Calculated properties

compound	space group	case	theory	highest power factor over relaxation time (300 K) [×10¹⁰ W/(m K² s)]	highest power factor over relaxation time (600 K) [×10¹⁰ W/(m K² s)]	highest power factor over relaxation time (900 K) [×10¹⁰ W/(m K² s)]
plumboselite (Pb3O2(SeO3))	Cmc21	electrons	r2SCAN with spin–orbit coupling	8.3	21	30
Ba2CaN4W	Fddd, orthorhombic	mobile holes (h⁺)	r2SCAN with spin–orbit coupling	9.5	17	20